compound  space group  case  theory  remark  result
monoclinic C5H6O6U(10-1) slab  #14  terminated by half a plane of O, with H (out of HCO2), O (out of UH2C3O2), half a plane of H, UH2C3O (out of UH2C3O2), CO, CO2 (out of HCO2), H, half a plane of O and H beneath  r2SCAN+rVV10  -  position of filled surface states above the valence band edge 1.14 eV; tensile surface stress τ averaged over in-plane directions 0.0 N/m
melilite-type Y2Be2GeO7(101) slab  -  terminated by BeO (out of BeO2), with O (out of BeO2) and YO beneath  r2SCAN  -  position of filled surface states above the valence band edge 1.06 eV; unoccupied surface-state depth (E_c − E_ss) 0.31 eV; tensile surface stress τ averaged over in-plane directions -0.9 N/m
Y3NbO7  P-1  (210) surface, ending in 2 O over O, O, 2 O and O  r2SCAN  -  position of filled surface states above the valence band edge 0.43 eV; tensile surface stress τ averaged over in-plane directions 3.4 N/m
rhombohedral GaRhO3(0001) slab  #148  Ga-terminated, with 3 O beneath  r2SCAN  -  position of filled surface states above the valence band edge 0.38 eV; tensile surface stress τ averaged over in-plane directions -1.9 N/m
orthorhombic Tm2ZnS4(110) slab  #62  terminated by 2 S, with ZnS2 beneath  r2SCAN  4f levels left out  position of filled surface states above the valence band edge 0.38 eV; tensile surface stress τ averaged over in-plane directions 0.6 N/m
orthorhombic Sr2GaAsSe5(010) slab  #36  AsSe-terminated, with Se beneath  r2SCAN+rVV10  -  position of filled surface states above the valence band edge 0.28 eV; unoccupied surface-state depth (E_c − E_ss) 0.22 eV; tensile surface stress τ averaged over in-plane directions 0.4 N/m
hexagonal Ba3Fe2WO9(10-10) slab  #186  terminated by BaO (out of Ba2FeWO2), with 2 O, BaFeWO (out of Ba2FeWO2) and 4 O beneath  r2SCAN+U  -  position of filled surface states above the valence band edge 0.29 eV; tensile surface stress τ averaged over in-plane directions 1.0 N/m
Sr2Sn(OH)8  P21/c  (100) surface, ending in H (out of OH) over O, H, O (out of OH) and Sr  r2SCAN  -  position of filled surface states above the valence band edge 0.74 eV; tensile surface stress τ averaged over in-plane directions 0.2 N/m